Computed values

According to HSE06 with spin–orbit coupling, electrons in Ta3O6N (space group Cm) has a Seebeck coefficient at 900 K (doping 1e+18 per cm³) of -626 μV/K, a Seebeck coefficient at 900 K (doping 1e+19 per cm³) of -428 μV/K, a Seebeck coefficient at 900 K (doping 1e+20 per cm³) of -232 μV/K and a Seebeck coefficient at 900 K (doping 1e+21 per cm³) of -54 μV/K.
At the HSE06 with spin–orbit coupling level, CB electrons in Ag3NSeO3 (space group R3c) shows a Seebeck coefficient at 900 K (doping 1e+18 per cm³) of -530 μV/K, a Seebeck coefficient at 900 K (doping 1e+19 per cm³) of -334 μV/K and a Seebeck coefficient at 900 K (doping 1e+20 per cm³) of -152 μV/K.
According to r2SCAN with spin–orbit coupling, electrons in tetradymite-type Sb2Te2Se (space group R-3m) (remark: The undoped crystal's own electrons and holes change the coefficient by 10 μV/K or more up to 10¹⁸ per cm³ at 300 K, up to 10¹⁹ at 600 K and up to 10¹⁹ at 900 K, and the second set's often at heavier doping and lower temperature too. Those values, of which some even have their sign reversed, hang on the gap, and on giving electrons and holes the same relaxation time. r2SCAN usually makes a gap too narrow. HSE06 gives these bands a gap of 0.03 eV) has a Seebeck coefficient at 900 K (doping 1e+19 per cm³) of -103 μV/K and a Seebeck coefficient at 900 K (doping 1e+20 per cm³) of -170 μV/K.
According to r2SCAN with spin–orbit coupling, CB electrons in rock-salt PbSe (remark: The undoped crystal's own electrons and holes change the coefficient by 10 μV/K or more up to 10¹⁸ per cm³ at 300 K, up to 10¹⁹ at 600 K and up to 10¹⁹ at 900 K, and the second set's often at heavier doping and lower temperature too. Those values hang on the gap, and on giving electrons and holes the same relaxation time. r2SCAN usually makes a gap too narrow. HSE06 gives these bands a gap of 0.14 eV) has a Seebeck coefficient at 900 K (doping 1e+18 per cm³) of -11 μV/K, a Seebeck coefficient at 900 K (doping 1e+19 per cm³) of -90 μV/K and a Seebeck coefficient at 900 K (doping 1e+20 per cm³) of -146 μV/K.
According to r2SCAN with spin–orbit coupling, CB electrons in TaZrBa2S6 (space group P2_1/c) (remark: The undoped crystal's own electrons and holes change the coefficient by 10 μV/K or more up to 10²¹ per cm³ at 300 K, up to 10²¹ at 600 K and up to 10²¹ at 900 K, and the second set's often at heavier doping and lower temperature too. Those values hang on the overlap, and on giving electrons and holes the same relaxation time. r2SCAN can close a real gap. HSE06 gives these bands no gap) has a Seebeck coefficient at 900 K (doping 1e+18 per cm³) of -29 μV/K, a Seebeck coefficient at 900 K (doping 1e+19 per cm³) of -29 μV/K, a Seebeck coefficient at 900 K (doping 1e+20 per cm³) of -28 μV/K and a Seebeck coefficient at 900 K (doping 1e+21 per cm³) of -21 μV/K.
At the HSE06 with spin–orbit coupling level, electrons in LaAgTiO4 (space group P4/nmm) shows a Seebeck coefficient at 900 K (doping 1e+18 per cm³) of -593 μV/K, a Seebeck coefficient at 900 K (doping 1e+19 per cm³) of -395 μV/K and a Seebeck coefficient at 900 K (doping 1e+20 per cm³) of -200 μV/K.
According to r2SCAN with spin–orbit coupling, CB electrons in hexagonal Al2CaO4 has a Seebeck coefficient at 900 K (doping 1e+18 per cm³) of -534 μV/K, a Seebeck coefficient at 900 K (doping 1e+19 per cm³) of -337 μV/K and a Seebeck coefficient at 900 K (doping 1e+20 per cm³) of -156 μV/K.
At the r2SCAN with spin–orbit coupling level, CB electrons in Ni4Zr3Sb2As2 (space group I-42m) (remark: The undoped crystal's own electrons and holes change the coefficient by 10 μV/K or more up to 10¹⁸ per cm³ at 600 K and up to 10¹⁹ at 900 K, and the second set's often at heavier doping and lower temperature too. Those values hang on the gap, and on giving electrons and holes the same relaxation time. r2SCAN usually makes a gap too narrow. HSE06 gives these bands a gap of 0.75 eV) shows a Seebeck coefficient at 900 K (doping 1e+18 per cm³) of -208 μV/K, a Seebeck coefficient at 900 K (doping 1e+19 per cm³) of -366 μV/K, a Seebeck coefficient at 900 K (doping 1e+20 per cm³) of -314 μV/K and a Seebeck coefficient at 900 K (doping 1e+21 per cm³) of -151 μV/K.
At the HSE06 with spin–orbit coupling level, CB electrons in NbGaSr2O6 (space group I4/m) shows a Seebeck coefficient at 900 K (doping 1e+18 per cm³) of -832 μV/K, a Seebeck coefficient at 900 K (doping 1e+19 per cm³) of -634 μV/K, a Seebeck coefficient at 900 K (doping 1e+20 per cm³) of -436 μV/K and a Seebeck coefficient at 900 K (doping 1e+21 per cm³) of -242 μV/K.
At the r2SCAN with spin–orbit coupling level, p-type transport in Sr3InB3O9 (space group R-3) (remark: The holes are so heavy that they may hop rather than move in bands, which the calculation assumes) shows a Seebeck coefficient at 900 K (doping 1e+18 per cm³) of 857 μV/K, a Seebeck coefficient at 900 K (doping 1e+19 per cm³) of 659 μV/K, a Seebeck coefficient at 900 K (doping 1e+20 per cm³) of 460 μV/K and a Seebeck coefficient at 900 K (doping 1e+21 per cm³) of 259 μV/K.
At the r2SCAN with spin–orbit coupling level, p-type transport in perovskite ZnKF3 shows a Seebeck coefficient at 900 K (doping 1e+18 per cm³) of 810 μV/K, a Seebeck coefficient at 900 K (doping 1e+19 per cm³) of 612 μV/K, a Seebeck coefficient at 900 K (doping 1e+20 per cm³) of 413 μV/K and a Seebeck coefficient at 900 K (doping 1e+21 per cm³) of 214 μV/K.
At the HSE06 with spin–orbit coupling level, electrons in Ag2Ga2SeS3 (space group C2) shows a Seebeck coefficient at 900 K (doping 1e+18 per cm³) of -418 μV/K, a Seebeck coefficient at 900 K (doping 1e+19 per cm³) of -227 μV/K and a Seebeck coefficient at 900 K (doping 1e+20 per cm³) of -82 μV/K.
According to r2SCAN with spin–orbit coupling, p-type transport in Sb2OSeS (space group C2/m) (remark: The undoped crystal's own electrons and holes change the coefficient by 10 μV/K or more up to 10¹⁸ per cm³ at 900 K, and the second set's often at heavier doping and lower temperature too. Those values hang on the gap, and on giving electrons and holes the same relaxation time. r2SCAN usually makes a gap too narrow. HSE06 gives these bands a gap of 1.57 eV) has a Seebeck coefficient at 900 K (doping 1e+18 per cm³) of 651 μV/K, a Seebeck coefficient at 900 K (doping 1e+19 per cm³) of 542 μV/K, a Seebeck coefficient at 900 K (doping 1e+20 per cm³) of 346 μV/K and a Seebeck coefficient at 900 K (doping 1e+21 per cm³) of 158 μV/K.
According to HSE06, holes in SmCdGa (space group P-62m) has a Seebeck coefficient at 900 K (doping 1e+18 per cm³) of -24 μV/K, a Seebeck coefficient at 900 K (doping 1e+19 per cm³) of -24 μV/K, a Seebeck coefficient at 900 K (doping 1e+20 per cm³) of -21 μV/K and a Seebeck coefficient at 900 K (doping 1e+21 per cm³) of 32 μV/K.
At the HSE06 with spin–orbit coupling level, p-type transport in TaLaSr2N4 (space group Pmn2_1) shows a Seebeck coefficient at 900 K (doping 1e+18 per cm³) of 764 μV/K, a Seebeck coefficient at 900 K (doping 1e+19 per cm³) of 566 μV/K, a Seebeck coefficient at 900 K (doping 1e+20 per cm³) of 369 μV/K and a Seebeck coefficient at 900 K (doping 1e+21 per cm³) of 184 μV/K.
At the HSE06 with spin–orbit coupling level, p-type transport in BaAu2S4O16 (space group C2/m) (remark: The holes are so heavy that they may hop rather than move in bands, which the calculation assumes) shows a Seebeck coefficient at 900 K (doping 1e+18 per cm³) of 796 μV/K, a Seebeck coefficient at 900 K (doping 1e+19 per cm³) of 598 μV/K, a Seebeck coefficient at 900 K (doping 1e+20 per cm³) of 399 μV/K and a Seebeck coefficient at 900 K (doping 1e+21 per cm³) of 195 μV/K.
According to r2SCAN with spin–orbit coupling, CB electrons in GaCaGe (space group P6_3/mmc) (remark: The undoped crystal's own electrons and holes change the coefficient by 10 μV/K or more up to 10²¹ per cm³ at 300 K, up to 10²¹ at 600 K and up to 10²¹ at 900 K, and the second set's often at heavier doping and lower temperature too. Those values hang on the overlap, and on giving electrons and holes the same relaxation time. r2SCAN can close a real gap. HSE06 gives these bands no gap) has a Seebeck coefficient at 900 K (doping 1e+18 per cm³) of -43 μV/K, a Seebeck coefficient at 900 K (doping 1e+19 per cm³) of -43 μV/K, a Seebeck coefficient at 900 K (doping 1e+20 per cm³) of -43 μV/K and a Seebeck coefficient at 900 K (doping 1e+21 per cm³) of -42 μV/K.
According to r2SCAN with spin–orbit coupling, electrons in Mg2SiO4 (space group Cmc21) has a Seebeck coefficient at 900 K (doping 1e+18 per cm³) of -516 μV/K, a Seebeck coefficient at 900 K (doping 1e+19 per cm³) of -320 μV/K and a Seebeck coefficient at 900 K (doping 1e+20 per cm³) of -142 μV/K.
According to HSE06 with spin–orbit coupling, p-type transport in NH4LiBeF4 (space group Pna2_1) (remark: The holes are so heavy that they may hop rather than move in bands, which the calculation assumes) has a Seebeck coefficient at 900 K (doping 1e+18 per cm³) of 866 μV/K, a Seebeck coefficient at 900 K (doping 1e+19 per cm³) of 668 μV/K, a Seebeck coefficient at 900 K (doping 1e+20 per cm³) of 470 μV/K and a Seebeck coefficient at 900 K (doping 1e+21 per cm³) of 270 μV/K.
According to HSE06 with spin–orbit coupling, CB electrons in Al7GaN8 (space group Cm) has a Seebeck coefficient at 900 K (doping 1e+18 per cm³) of -482 μV/K, a Seebeck coefficient at 900 K (doping 1e+19 per cm³) of -287 μV/K and a Seebeck coefficient at 900 K (doping 1e+20 per cm³) of -117 μV/K.
At the HSE06 with spin–orbit coupling level, electrons in BaTiO3 (space group Amm2) shows a Seebeck coefficient at 900 K (doping 1e+18 per cm³) of -752 μV/K, a Seebeck coefficient at 900 K (doping 1e+19 per cm³) of -555 μV/K, a Seebeck coefficient at 900 K (doping 1e+20 per cm³) of -363 μV/K and a Seebeck coefficient at 900 K (doping 1e+21 per cm³) of -196 μV/K.
At the r2SCAN with spin–orbit coupling level, CB electrons in MoSr3O6 (space group C2/m) shows a Seebeck coefficient at 900 K (doping 1e+18 per cm³) of -747 μV/K, a Seebeck coefficient at 900 K (doping 1e+19 per cm³) of -549 μV/K, a Seebeck coefficient at 900 K (doping 1e+20 per cm³) of -353 μV/K and a Seebeck coefficient at 900 K (doping 1e+21 per cm³) of -172 μV/K.
At the r2SCAN with spin–orbit coupling level, CB electrons in Cd3MgO4 (space group Cmmm) (remark: The undoped crystal's own electrons and holes change the coefficient by 10 μV/K or more up to 10¹⁸ per cm³ at 600 K and up to 10¹⁹ at 900 K, and the second set's often at heavier doping and lower temperature too. Those values hang on the gap, and on giving electrons and holes the same relaxation time. r2SCAN usually makes a gap too narrow. HSE06 gives these bands a gap of 1.33 eV) shows a Seebeck coefficient at 900 K (doping 1e+18 per cm³) of -146 μV/K, a Seebeck coefficient at 900 K (doping 1e+19 per cm³) of -205 μV/K and a Seebeck coefficient at 900 K (doping 1e+20 per cm³) of -87 μV/K.
According to r2SCAN with spin–orbit coupling, CB electrons in CuAu-type GaInAs2 (remark: The undoped crystal's own electrons and holes change the coefficient by 10 μV/K or more up to 10¹⁸ per cm³ at 900 K, and the second set's often at heavier doping and lower temperature too. Those values hang on the gap, and on giving electrons and holes the same relaxation time. r2SCAN usually makes a gap too narrow. HSE06 gives these bands a gap of 0.59 eV) has a Seebeck coefficient at 900 K (doping 1e+18 per cm³) of -156 μV/K and a Seebeck coefficient at 900 K (doping 1e+19 per cm³) of -115 μV/K.
According to r2SCAN with spin–orbit coupling, p-type transport in Al4C2SeS (space group I-4) has a Seebeck coefficient at 900 K (doping 1e+18 per cm³) of 784 μV/K, a Seebeck coefficient at 900 K (doping 1e+19 per cm³) of 586 μV/K, a Seebeck coefficient at 900 K (doping 1e+20 per cm³) of 390 μV/K and a Seebeck coefficient at 900 K (doping 1e+21 per cm³) of 203 μV/K.
According to r2SCAN with spin–orbit coupling, CB electrons in Na(CH4ON2)Cl·H2O (space group C2) has a Seebeck coefficient at 900 K (doping 1e+18 per cm³) of -566 μV/K, a Seebeck coefficient at 900 K (doping 1e+19 per cm³) of -369 μV/K and a Seebeck coefficient at 900 K (doping 1e+20 per cm³) of -182 μV/K.
At the HSE06 with spin–orbit coupling level, p-type transport in YSrSi4N7 (space group P6_3mc) shows a Seebeck coefficient at 900 K (doping 1e+18 per cm³) of 775 μV/K, a Seebeck coefficient at 900 K (doping 1e+19 per cm³) of 577 μV/K, a Seebeck coefficient at 900 K (doping 1e+20 per cm³) of 378 μV/K and a Seebeck coefficient at 900 K (doping 1e+21 per cm³) of 180 μV/K.
At the r2SCAN with spin–orbit coupling level, p-type transport in SnPtS4 (space group P2/m) (remark: The undoped crystal's own electrons and holes change the coefficient by 10 μV/K or more up to 10¹⁸ per cm³ at 900 K, and the second set's often at heavier doping and lower temperature too. Those values hang on the gap, and on giving electrons and holes the same relaxation time. r2SCAN usually makes a gap too narrow. HSE06 gives these bands a gap of 1.82 eV) shows a Seebeck coefficient at 900 K (doping 1e+18 per cm³) of 687 μV/K, a Seebeck coefficient at 900 K (doping 1e+19 per cm³) of 526 μV/K, a Seebeck coefficient at 900 K (doping 1e+20 per cm³) of 331 μV/K and a Seebeck coefficient at 900 K (doping 1e+21 per cm³) of 157 μV/K.
At the HSE06 with spin–orbit coupling level, CB electrons in Ca7H12Cl2 (space group P-6) shows a Seebeck coefficient at 900 K (doping 1e+18 per cm³) of -803 μV/K, a Seebeck coefficient at 900 K (doping 1e+19 per cm³) of -604 μV/K, a Seebeck coefficient at 900 K (doping 1e+20 per cm³) of -407 μV/K and a Seebeck coefficient at 900 K (doping 1e+21 per cm³) of -215 μV/K.
According to r2SCAN with spin–orbit coupling, CB electrons in SnCa3Te4 (space group P4/mmm) (remark: The undoped crystal's own electrons and holes change the coefficient by 10 μV/K or more up to 10¹⁸ per cm³ at 900 K, and the second set's often at heavier doping and lower temperature too. Those values hang on the gap, and on giving electrons and holes the same relaxation time. r2SCAN usually makes a gap too narrow. HSE06 gives these bands a gap of 0.86 eV) has a Seebeck coefficient at 900 K (doping 1e+18 per cm³) of -275 μV/K, a Seebeck coefficient at 900 K (doping 1e+19 per cm³) of -378 μV/K, a Seebeck coefficient at 900 K (doping 1e+20 per cm³) of -210 μV/K and a Seebeck coefficient at 900 K (doping 1e+21 per cm³) of -71 μV/K.
At the HSE06 with spin–orbit coupling level, CB electrons in UNa2F8 (space group I4/mmm) (remark: The electrons are so heavy that they may hop rather than move in bands, which the calculation assumes) shows a Seebeck coefficient at 900 K (doping 1e+18 per cm³) of -879 μV/K, a Seebeck coefficient at 900 K (doping 1e+19 per cm³) of -680 μV/K, a Seebeck coefficient at 900 K (doping 1e+20 per cm³) of -482 μV/K and a Seebeck coefficient at 900 K (doping 1e+21 per cm³) of -281 μV/K.
At the r2SCAN with spin–orbit coupling level, CB electrons in AlYTeO6 (space group P-31c) shows a Seebeck coefficient at 900 K (doping 1e+18 per cm³) of -641 μV/K, a Seebeck coefficient at 900 K (doping 1e+19 per cm³) of -444 μV/K, a Seebeck coefficient at 900 K (doping 1e+20 per cm³) of -263 μV/K and a Seebeck coefficient at 900 K (doping 1e+21 per cm³) of -131 μV/K.